First-principles data

- cubic AgTeF$_6$ (Fm$\bar{3}$m), (111)-plane biaxial strain: +1.6%: HISS softest optical mode frequency at q = 0 (negative if unstable) 35.62 cm-1
- trigonal ScGe$_2$SbTe$_5$ (P3m1), (0001)-plane biaxial strain: +2%: GLLB-SC calculated smallest direct gap 0.757 eV
- RbNaCu2F6 (Pmmm): r2SCAN+U hull distance 67 meV/atom, crystallographic density D$_x$ 4.45 g cm⁻³
- Ge7F16 (Cc): r2SCAN+rVV10 cell volume per atom 14.3 Å^3/atom
- Cs3LiF4 (C2/m): r2SCAN meta-GGA √⟨u_a²⟩ of Cs at 298 K 0.146 Å, root mean square displacement (RMSD) of Cs along the crystallographic b axis at 298 K 0.151 Å, rms vibrational amplitude of cesium in the c direction at 298 K 0.157 Å, √⟨u_a²⟩ of Li at 298 K 0.136 Å, root mean square displacement (RMSD) of Li along the crystallographic b axis at 298 K 0.135 Å, rms vibrational amplitude of lithium in the c direction at 298 K 0.164 Å
- monoclinic InZnGeAs$_3$ (Cm): r2SCAN+SOC (remark: The undoped crystal's own electrons and holes change the coefficient by 10 μV/K or more up to 10¹⁹ per cm³ at 300 K, up to 10¹⁹ at 600 K and up to 10²⁰ at 900 K, and the second set's often at heavier doping and lower temperature too. Those values, of which some even have their sign reversed, hang on the gap, and on giving electrons and holes the same relaxation time. r2SCAN usually makes a gap too narrow. HSE06 gives these bands a gap of 0.25 eV) intrinsic carrier density at 300 K 9.3e+17 per cm³, intrinsic carrier density at 600 K 7.1e+18 per cm³, intrinsic carrier density at 900 K 2.2e+19 per cm³
- rhombohedral Mo$_3$C$_2$ (R$\bar{3}$c): r2SCAN meta-GGA shear elastic modulus 105 GPa, Young's modulus (Y) 283 GPa, Poisson's ratio 0.35, crystallographic density D$_x$ 8.86 g cm⁻³, incompressibility K 311 GPa, universal anisotropy 0.57
- Ca3PdAl3Ge2 (P-62m): SG4 formation energy -0.65 eV atom⁻¹
- rhombohedral Sc$_4$CuYS$_8$ (R3m): r2SCAN meta-GGA (remark: signs depend on the cell's orientation) second-harmonic generation coefficient d33 63.8 pm/V, second-harmonic generation coefficient d31 -30.5 pm/V, second-harmonic generation coefficient d22 27.1 pm/V
- glassy silicon aluminum boron oxynitride (Al/(Si+Al+B) = 0.3, B/(Si+Al+B) = 0.25, N/(N+O) = 0.19): r2SCAN meta-GGA (remark: a learned potential made the glass) total dielectric constant (electronic + ionic) 5.438
- monoclinic Co$_2$Ge$_3$O$_8$ (C2/m): DFT (PBEsol) maximum local spin moment 2.472 μ_B
- monoclinic GaIn$_3$Pt$_2$Ca$_2$ (Cm): HSE03 near-Fermi-level density of states (DOS, window half-width ≈ 0.4 eV) 0.353 states/eV per atom
- hexagonal La$_2$Cu$_2$GeAl (P$\bar{6}$m2): PET-OMat-S (machine-learned potential) compression modulus 66 GPa
- tetragonal IrMgBaSi (P4/nmm): r2SCAN meta-GGA total DOS at the Fermi energy calculated with SOC 0.35 per eV per atom
- glassy Ga$_{0.08}$Sb$_{0.24}$Te$_{0.68}$: a learned potential dens. 5.858 g cm⁻³, number density (ρ$_N$) 29.020 atoms/nm³, ⟨r⟩ 3.014
- orthorhombic Cr$_6$V$_5$Ta (Cmmm): r2SCAN meta-GGA total DOS at the Fermi energy calculated with SOC 0.90 per eV per atom, cohesive energy E$_c$ including the spin-orbit interaction 4.25 eV atom⁻¹
- orthorhombic RuMgSi (Fmmm): r2SCAN meta-GGA cell volume per atom 16.7 Å^3/atom
- Ga4AlBN2As4 (Cm): r2SCAN meta-GGA crystallographic density D$_x$ 5.164 g cm⁻³, average nearest-neighbor distance ⟨d$_{NN}$⟩ 2.098 Å, unit-cell edge length a 19.02 Å, length of lattice vector b 3.611 Å, c-axis lattice parameter 6.390 Å, ∠(a, c) of the conventional cell 109.2 deg
- glassy zirconium aluminum strontium lanthanum oxynitride (Al/(Zr+Al+Sr+La) = 0.17, Sr/(Zr+Al+Sr+La) = 0.14, La/(Zr+Al+Sr+La) = 0.05, N/(N+O) = 0.38): r2SCAN+rVV10 (remark: a learned potential made the glass) glass-limit thermal conductivity at 300 K from Cahill's formula 0.98 W m⁻¹ K⁻¹, Cahill–Pohl κ$_{min}$ in the high-temperature limit 1.1 W m⁻¹ K⁻¹, P-wave velocity V$_P$ 5.64 km s⁻¹, transverse acoustic velocity 3.00 km s⁻¹
- monoclinic K$_3$NpO$_4$(OH)$_2$·2H$_2$O (P2$_1$/c): r2SCAN meta-GGA elastic tensor component C$_{46}$ 2.0 GPa
- MoAlB MAB phase (Cmcm), electrons: HSE06+SOC thermopower at 600 K for a doping level of 1e+18 cm⁻³ -18 μV/K, thermopower at 600 K for a doping level of 1e+19 cm⁻³ -18 μV/K, thermopower at 600 K for a doping level of 1e+20 cm⁻³ -17 μV/K, thermopower at 600 K for a doping level of 1e+21 cm⁻³ -13 μV/K
- glassy Ti–O (33.3 at.% Ti and 66.7 at.% O), $\mathrm{Ca_{Ti}}$ defect, arithmetic mean over sites: r2SCAN meta-GGA (remark: the same calculation in HSE06 failed its lab check; a learned potential made the glass) (0/1-) defect level above the top of the valence band 1.39 eV, (1-/2-) defect level above the top of the valence band 0.51 eV, (0/2-) defect level above the top of the valence band 0.95 eV
- tetragonal GaReSi (P4/nmm), mobile holes (h⁺): HSE06+SOC thermopower at 900 K for a doping level of 1e+18 cm⁻³ 133 μV/K, thermopower at 900 K for a doping level of 1e+19 cm⁻³ 345 μV/K, thermopower at 900 K for a doping level of 1e+20 cm⁻³ 200 μV/K, thermopower at 900 K for a doping level of 1e+21 cm⁻³ 59 μV/K
- glassy Hf$_{0.5}$Pb$_{0.5}$O$_{1.5}$: r2SCAN meta-GGA (remark: a learned potential made the glass) total dielectric constant (electronic + ionic) 22.132
- Eu2AsBr (R-3m): r2SCAN+rVV10 μ$_{0M}$ 1.38 T, spin polarization of the density of states at the Fermi level 99 %
- C14H14BrN (P-1): r2SCAN meta-GGA r2SCAN band gap without spin-orbit coupling 3.52 eV
- AlTa$_3$C$_2$ MAX phase: HSE06+SOC intrinsic σ/τ at 300 K 24 ×10¹⁸ per Ω m s, intrinsic σ/τ at 600 K 33 ×10¹⁸ per Ω m s, intrinsic σ/τ at 900 K 45 ×10¹⁸ per Ω m s
- glassy Ge$_{0.09}$Sb$_{0.17}$Te$_{0.1}$Se$_{0.64}$: r2SCAN+rVV10 (remark: a learned potential made the glass; its conductivities tend to be high) glass-limit thermal conductivity at 300 K from Cahill's formula 0.26 W m⁻¹ K⁻¹, Cahill–Pohl κ$_{min}$ in the high-temperature limit 0.26 W m⁻¹ K⁻¹, P-wave velocity V$_P$ 2.25 km s⁻¹, transverse acoustic velocity 1.22 km s⁻¹
- monoclinic Ca$_4$I$_5$Cl$_3$ (Cm): r2SCAN+D3(BJ) mean interatomic distance between iodine and its 3 nearest neighbouring atoms 3.116 Å, mean interatomic distance between chlorine and its 3 nearest neighbouring atoms 2.772 Å
- chalcopyrite copper aluminium disulphide, (110)-plane biaxial strain: +1.5%: HSE06 hybrid DFT softest optical mode frequency at q = 0 (negative if unstable) 77.46 cm-1
- tetragonal AgRhHf$_4$ (P4/mmm): HSEsol near-Fermi-level density of states (DOS, window half-width ≈ 0.4 eV) 0.433 states/eV per atom
- CsRbRuCl4Br2 (I-4m2): MS-PBEl (remark: doubtful: it includes the strain energy of another functional's geometry) formation energy -1.13 eV atom⁻¹